Calculated properties

trigonal ScHf₂N₃ (P3̄m1) by r²SCAN+rVV10 → cell volume 68.58 Å³, number of formula units Z 1
tetragonal Sr₄MnRe₃Si₄ (I4̄2m) by DFT (PBEsol) (remark: not the ground state) → unit cell volume 554.8 Å³, number of formula units Z 2
tetragonal Nb₈Cu (I4/mmm) by HSE06 hybrid DFT → volume of the conventional unit cell 311.0 Å³, number of formula units Z 2
trigonal Ge₂NiF₆ (P3̄) by rVV10 → unit cell volume (9 atoms) 126.6 Å³, volume per atom 14.07 Å³
BaIn2SnS6 (C2/m) by DFT (PBE) → volume of the conventional unit cell (Z = 2) 567.4 Å³, volume per atom 28.37 Å³
Hf3Zr2WN6 (P3m1) by HISS → conventional cell volume (12 atoms) 135.5 Å³
cubic Ta₅W₃ (Im3̄m) by PET-OMat-S (machine-learned potential) → volume of the conventional unit cell 277.6 Å³, number of formula units Z 2
tetragonal Nb₂Ir₂GaBi (I4̄2d) by HSE12s → conventional cell volume 460.4 Å³, number of atoms in the cell 24, volume per atom 19.18 Å³
tetragonal rubidium cadmium trifluoride (P4/mbm) by r²SCAN+rVV10 → cell volume V (10 atoms) 168.7 Å³
Zr8Ir5RhMn2 (Cm) by DFT (PBEsol) → unit-cell volume 565.6 Å³, number of atoms in the cell 32
triclinic Tl₄SiCS₆ (P1̄) by r²SCAN+rVV10 → volume of the unit cell 597.8 Å³, number of atoms in the cell 24
KSn2Br5 (I4/mcm) by DFT (PBE) → volume of the conventional unit cell (32 atoms) 1080 Å³